DFT results

When AuCu I is calculated with PBEsol, the softest optical mode frequency at q = 0 (negative if unstable) is 159.5 cm-1.

We ran PBEsol on WO3 [Pm-3m] (-0.75% biaxial strain in the (001) plane) and found that its softest optical mode frequency at q = 0 (negative if unstable) is -298.9 cm-1.

When BeZnSe₂ [P3m1] is calculated with PET-MAD-S 1.6 (machine-learned potential), the softest optical mode frequency at q = 0 (negative if unstable) is 75.39 cm-1.

When CaCu5-type SrCu₅ is calculated with PET-OMAD-S (machine-learned potential), the softest optical mode frequency at q = 0 (negative if unstable) is 74.77 cm-1.

We ran PET-OMAD-S (machine-learned potential) on ScInN2 [R-3m] and found that its softest optical mode frequency at q = 0 (negative if unstable) is 145.9 cm-1, its average κL at 300 K is 10.85 W/(m·K), its basal-plane (⊥ c) lattice thermal conductivity at T = 300 K is 11.87 W/(m·K), its lattice thermal conductivity parallel to c (300 K) is 8.819 W/(m·K) and its average lattice thermal conductivity of the isotopically pure crystal at 300 K is 10.86 W/(m·K).

When Ti2MnCo [P4/mmm] is calculated with MACE-MPA-0 (machine-learned potential), the softest optical mode frequency at q = 0 (negative if unstable) is 156.2 cm-1.

We ran PBEsol on MgCNi3 [Pm-3m] (+2% biaxial strain in the (001) plane, other dimensions held) and found that its softest optical mode frequency at q = 0 (negative if unstable) is 128.1 cm-1.

We ran PBE on a sheet of AsSbSTe2 and found that its softest optical mode frequency at q = 0 (negative if unstable) is -68.49 cm-1.

When ScLiGe [P6₃mc] is calculated with SevenNet-l3i5 (machine-learned potential) (remark: doubtful), the softest optical mode frequency at q = 0 (negative if unstable) is 67.66 cm-1.

When WRuN [P4/nmm] is calculated with PET-OMat-S (machine-learned potential), the softest optical mode frequency at q = 0 (negative if unstable) is 88.27 cm-1.

When GaAl₃As₄ [P4̄3m] is calculated with PBEsol, the softest optical mode frequency at q = 0 (negative if unstable) is 79.70 cm-1, the average κL at 300 K is 40.80 W/(m·K) and the average lattice thermal conductivity of the isotopically pure crystal at 300 K is 41.21 W/(m·K).

We ran PBEsol on Al₂PAs [R3̄m] and found that its softest optical mode frequency at q = 0 (negative if unstable) is 138.3 cm-1.

We ran PBEsol on WV₂ [Fd3̄m] and found that its softest optical mode frequency at q = 0 (negative if unstable) is 151.4 cm-1.

We ran PBEsol on rhombohedral germanium(II) telluride (biaxially strained by -2% in the (0001) plane) and found that its softest optical mode frequency at q = 0 (negative if unstable) is 98.72 cm-1.

We ran PBEsol on TaMo₂ [P3̄m1] and found that its softest optical mode frequency at q = 0 (negative if unstable) is 166.6 cm-1, its phonon contribution to the basal-plane electrical resistivity at 300 K is 4.554 μΩ·cm, its c-axis electron-phonon resistivity at 300 K is 4.255 μΩ·cm, its e-ph coupling constant is 0.247 and its electron mean free path at 300 K is 18.03 nm.

We ran PBE on InAlO₃ [R3m] and found that its softest optical mode frequency at q = 0 (negative if unstable) is 176.8 cm-1.

We ran PBEsol on Ga₃NP₂ [I4̄m2] and found that its softest optical mode frequency at q = 0 (negative if unstable) is 88.97 cm-1, its average κL at 300 K is 31.19 W/(m·K), its basal-plane (⊥ c) lattice thermal conductivity at T = 300 K is 33.76 W/(m·K) and its average lattice thermal conductivity of the isotopically pure crystal at 300 K is 32.21 W/(m·K).

When HfZr₃N₄ [P4/mmm] is calculated with r2SCAN, the softest optical mode frequency at q = 0 (negative if unstable) is 123.5 cm-1.

We ran r2SCAN on NiB [Cmcm] and found that its softest optical mode frequency at q = 0 (negative if unstable) is 204.4 cm-1.

We ran PBE on Mg₂TiSiO₆ [R3] (ε_[0001] = +1%, uniaxial) and found that its softest optical mode frequency at q = 0 (negative if unstable) is 222.4 cm-1.

When AgCu₂Sb [P6̄m2] is calculated with PET-OMat-S (machine-learned potential), the softest optical mode frequency at q = 0 (negative if unstable) is 83.88 cm-1.

We ran MEAM (force field) on B1 titanium(IV) carbide (+3.38% shear, axes [110] and [001]) and found that its softest optical mode frequency at q = 0 (negative if unstable) is 683.0 cm-1.

When SiTaC₂ [R3̄m] is calculated with PBEsol, the softest optical mode frequency at q = 0 (negative if unstable) is 159.8 cm-1, the phonon contribution to the basal-plane electrical resistivity at 300 K is 18.28 μΩ·cm, the c-axis electron-phonon resistivity at 300 K is 14.36 μΩ·cm, the e-ph coupling constant is 0.510 and the electron mean free path at 300 K is 6.963 nm.

When TaHfC₂ [P3̄m1] is calculated with SevenNet-0 (machine-learned potential), the softest optical mode frequency at q = 0 (negative if unstable) is 57.50 cm-1.

We ran Stillinger-Weber (force field) on HgZn₂S₃ [P3m1] and found that its softest optical mode frequency at q = 0 (negative if unstable) is 56.24 cm-1.

When Ni2GeSi [Pmm2] is calculated with PBEsol, the softest optical mode frequency at q = 0 (negative if unstable) is 142.2 cm-1, the e-ph coupling constant is 0.221 and the electron mean free path at 300 K is 13.41 nm.

When L11 PtCu [R3̄m] (ε_[0001] = +1.5%, uniaxial) is calculated with EAM (force field), the softest optical mode frequency at q = 0 (negative if unstable) is 87.72 cm-1.

When YGa₂ [P6/mmm] is calculated with PBEsol, the softest optical mode frequency at q = 0 (negative if unstable) is 35.12 cm-1.

When K₃TiF₇ [P4/mbm] is calculated with PET-MAD-S 1.6 (machine-learned potential), the softest optical mode frequency at q = 0 (negative if unstable) is -50.38 cm-1.

We ran LDA on TiCuAl [F4̄3m] and found that its softest optical mode frequency at q = 0 (negative if unstable) is 271.8 cm-1.

When sodium azide [C2/m] is calculated with PBEsol, the softest optical mode frequency at q = 0 (negative if unstable) is 122.0 cm-1.

When breithauptite (nickel monoantimonide) [P6₃/mmc] is calculated with PBEsol, the softest optical mode frequency at q = 0 (negative if unstable) is 133.3 cm-1, the phonon contribution to the basal-plane electrical resistivity at 300 K is 8.214 μΩ·cm, the c-axis electron-phonon resistivity at 300 K is 10.57 μΩ·cm, the e-ph coupling constant is 0.293 and the electron mean free path at 300 K is 11.88 nm.